First-principles data

r2SCAN predicts that BaAl2S4 (Fddd) has a density of 2.97 g/cm³, an energy above competing phases of -44 meV/atom and a cohesive energy of 4.74 eV/atom.